## F-43m AlP(110) grown on P3_121 GeO2(10-10)
r²SCAN+rVV10 with HSE06 band edges results
valence band discontinuity ΔEv (positive if higher in the film): 2.64 eV
conduction band discontinuity ΔEc (positive if higher in the film): -0.53 eV

## weberite-type TaLa3O7 (001) [Cmcm], top layer La2O3, then 2 O, from the bulk band edges
HSE06 results
VBM depth below vacuum: 4.9 eV